{"formula": "strontium manganese ruthenium oxide Sr6Mn2RuO12", "sg": "C2/m, No. 12", "xc": "r²SCAN+U", "bulk modulus [GPa]": 131}
{"formula": "ordered In0.5Ga0.5N", "sg": "Pmc21, No. 26", "case": "N_In defect", "xc": "r²SCAN with HSE06 band edges", "transition level above valence band (+2/0) [eV]": 0.83, "transition level below conduction band (+2/0) [eV]": 0.76}
{"formula": "TlLaP2S6", "sg": "P21/c, No. 14", "xc": "r²SCAN+rVV10", "elastic constant (C44) [GPa]": 22.2, "elastic constant (C55) [GPa]": 11.4, "elastic constant (C66) [GPa]": 10.0, "elastic constant (C15) [GPa]": -2.6, "elastic constant (C25) [GPa]": -4.4, "elastic constant (C35) [GPa]": -4.3}
{"formula": "U-Ni-Sn compound UNi4Sn", "sg": "F-43m, No. 216", "xc": "r2SCAN meta-GGA", "shear modulus [GPa]": 48.4, "Young's modulus [GPa]": 132, "Poisson ratio": 0.36, "density [g/cm³]": 11.4, "hydrostatic bulk modulus [GPa]": 159, "universal anisotropy index": 0.20}
{"formula": "gallium nitride GaN", "case": "diffusion of interstitial Fe, 1+ charge state, unpaired electrons: 3", "xc": "HSE06 hybrid DFT", "remark": "In earlier runs, with structures that HSE06 relaxed itself, its barrier was 0.96 eV, so r2SCAN's may not suit this or the later methods; this method missed its lab check", "migration barrier (within the (0 0 1) plane) [eV]": 0.80}
{"formula": "ordered SrSe0.25Te0.75", "sg": "Cmmm, No. 65", "xc": "r2SCAN meta-GGA", "remark": "without LO-TO splitting", "top optical phonon [cm-1]": 159}
{"formula": "AlGeO3", "sg": "P-31m, No. 162", "xc": "a photodiode's simulation (drift-diffusion, with HSE06's gap and AMSET on r²SCAN's bands)", "photodiode bandwidth [GHz]": 19.43, "bandwidth-efficiency product [GHz]": 19.42, "saturation current density [A/cm²]": 2152.8, "quantum efficiency at 213 nm [%]": 100}
{"formula": "Tm-Os compound Tm3Os", "sg": "Pnma, No. 62", "xc": "anisotropic Eliashberg theory in r²SCAN", "superconducting temperature by anisotropic Eliashberg theory in r2SCAN [K]": 0.2}
{"formula": "rubidium zirconium chloride Rb2ZrCl6", "sg": "R-3, No. 148", "case": "ε_biax = +3.6% in the (11-20) plane", "xc": "r²SCAN+D3(BJ)-ATM", "remark": "doubtful: the cells may differ in a second way, such as a distortion that only some of them made, so their differences needn't come from the stated change", "theoretical band gap [eV]": 4.01}
{"formula": "Ti-Nb-Pt compound TiNb2Pt", "sg": "P42/mmc, No. 131", "xc": "r2SCAN meta-GGA", "nearest neighbours (Nb–Nb) [Å]": 2.56, "nearest neighbours (Ti–Ti) [Å]": 2.56, "nearest neighbours (Nb–Pt) [Å]": 2.86}
{"formula": "Tl2Ni2O5", "sg": "P4/mmm", "xc": "r²SCAN+U", "absorption of a small sphere in water (400 to 700 nm) [μm²/μm³]": 18, "absorption of a small sphere in water (700 to 1350 nm) [μm²/μm³]": 14}
{"formula": "Rb3NaMnCl6", "sg": "R-3m", "xc": "HSE06 hybrid DFT", "sizes of the largest moments within atomic spheres (Mn) [μB]": 4.51}
{"formula": "hafnium silicide Hf3Si2", "sg": "P4/mbm, No. 127", "case": "(101)-oriented surface, 9.6 Å slab", "xc": "HSE06 hybrid DFT", "work function [eV]": 3.69}
{"formula": "yttrium tungsten oxide Y2WO6", "sg": "P212121, No. 19", "case": "W_i defect", "xc": "HSE06 hybrid DFT", "remark": "further charges may be stable; From another starting structure this defect rearranged the whole cell, so a lower form exists, its energies are upper limits, and its levels may be wrong", "transition level above valence band (+6/+5) [eV]": 2.24, "transition level below conduction band (+6/+5) [eV]": 2.75, "transition level above valence band (+5/+4) [eV]": 2.67, "transition level below conduction band (+5/+4) [eV]": 2.31, "transition level above valence band (+4/+2) [eV]": 2.69, "transition level below conduction band (+4/+2) [eV]": 2.30}
{"formula": "WSSe", "sg": "P3m1, No. 156", "xc": "r²SCAN+D3(BJ)", "lattice constant a [Å]": 3.232, "lattice constant c [Å]": 25.46, "density [g/cm³]": 8.503, "mean distance to the nearest neighbour [Å]": 2.459}
{"formula": "Y4Zr2Sn3N3", "sg": "C2/c", "xc": "r2SCAN meta-GGA", "states at the Fermi level per eV per atom of its element (Y 4d)": 0.35, "states at the Fermi level per eV per atom of its element (Zr 4d)": 0.65, "states at the Fermi level per eV per atom of its element (Sn 5s)": 0.016, "states at the Fermi level per eV per atom of its element (Sn 5p)": 0.18, "states at the Fermi level per eV per atom of its element (N 2p)": 0.053}
{"formula": "Pd-In compound Pd7In", "sg": "Fm-3m, No. 225", "xc": "PET-MAD-S 1.6 (machine-learned potential)", "energy of formation [eV/atom]": -0.25}
{"formula": "Ti5Te6Se2", "sg": "C2/m, No. 12", "xc": "GGA-PBEsol", "energy of formation [eV/atom]": -0.86}
{"formula": "a-(SiO2)0.802(B2O3)0.168(P2O5)0.03", "xc": "r²SCAN+rVV10", "remark": "a learned potential made the glass", "mean Born charge (B) [e]": 2.24, "mean Born charge (O) [e]": -1.57, "mean Born charge (P) [e]": 3.42, "mean Born charge (Si) [e]": 3.24}
{"formula": "francium sodium hydride FrNaH2", "sg": "P4/nmm, No. 129", "case": "(100)-oriented surface, 4.5 Å slab", "xc": "HSE06 hybrid DFT", "theoretical band gap [eV]": 3.63}
{"formula": "Ca5AgO6", "sg": "C2/m", "case": "(131) surface, ending in Ca5AgO6 over Ca5AgO6, from the bulk band edges", "xc": "HSE06 hybrid DFT", "surface ionization energy [eV]": 4.57}
{"formula": "potassium lithium lutetium arsenide K2LiLuAs2", "sg": "Ibam, No. 72", "xc": "r²SCAN+rVV10 shifted to the HSE06 gap", "theoretical onset above band gap [eV]": 0.68, "onset of direct absorption at 10 per μm [eV]": 2.82, "direct absorption at 589 nm [per μm]": 0.44, "efficiency of an ideal solar cell 0.5 μm thick by direct absorption [%]": 12.1}
{"formula": "HgP2", "sg": "P-3m1", "xc": "r²SCAN+rVV10", "remark": "without LO-TO splitting", "top optical phonon [cm-1]": 540}
{"formula": "BaBeSiO4", "sg": "Cm, No. 8", "xc": "r2SCAN meta-GGA", "electron Frohlich coupling": 3.03, "electron polaron binding [meV]": 168, "electron polaron mass [m_e]": 0.97, "hole Frohlich coupling": 6.43, "mean longitudinal polar phonon [meV]": 53}